Computed values

With r2SCAN+U, we obtain for CuFe3O5 (P-62m) a relative spin angle θ for the closest neighbors that are not collinear of 120 deg, a net magnetization μ₀M with unconstrained spin directions of 0.00 T and a resultant moment per magnetic site with spin orientations relaxed of 0.00 μ_B.